{"formula": "Li₂(N₂H₄)(BH₄)₂", "sg": "P2₁2₁2₁", "xc": "r2SCAN+rVV10", "layer exfoliation energy [meV Å⁻²]": 18.2, "layer exfoliation energy (ΔE_exf) [meV per atom]": 25, "ionisation energy of the monolayer [eV]": 6.72, "monolayer electron affinity χ [eV]": 0.56, "monolayer thickness between outermost atomic centers [angstrom]": 5.43}
{"formula": "Cr₃SeBr₇", "sg": "P3m1", "xc": "r2SCAN+U+rVV10", "layer exfoliation energy [meV Å⁻²]": 14.9, "layer exfoliation energy (ΔE_exf) [meV per atom]": 62, "electrostatic potential step across the monolayer [eV]": 0.18, "single-layer total magnetization [μB per formula unit]": 9}